Computed values

1. DyBi2O4I [No. 123], substitutional tin impurity at the bismuth site: r2SCAN with HSE06 band edges number of unpaired electrons (q = +1) 0.00, number of unpaired electrons (q = 0) 1, number of unpaired electrons (q = -1) 0.00
2. Mg3In2AlP3Se2S [No. 31]: r2SCAN magnetization M 0.00 μB per atom
3. V12Cr [R-3m]: r2SCAN resistivity × MFP, worst axis 21.3 ×10⁻¹⁶ Ω m², transport spin polarization Pt -8 %
4. ScAsO4 [I41md], (100) surface: r2SCAN E_surf 0.67 J m-2